r²SCAN+rVV10 predicts that Y2GeCl8 (C2/m) has a m*$_{e}$ (∥ layers) of 1.1 m₀, an n-type DOS effective mass of 1.2 m₀, a 300 K effective density of conduction-band states N$_{C}$ of 3.4e+19 per cm³, an energy offset of the second conduction band from the first of 0.15 eV, a hole effective mass of 3.1 m₀ and an in-plane hole effective mass of 2.5 m₀.
r²SCAN+rVV10 predicts that MgHF$_{3}$ (P2$_{1}$/m, no. 11) has a m*$_{e}$ (∥ layers) of 0.55 m₀, an n-type DOS effective mass of 0.56 m₀, a 300 K effective density of conduction-band states N$_{C}$ of 1.1e+19 per cm³, an energy offset of the second conduction band from the first of 3.10 eV, a hole effective mass of 4.7 m₀ and an in-plane hole effective mass of 16 m₀.